At the r²SCAN level, YScAs in #139 shows a magnon bandwidth of 640 meV.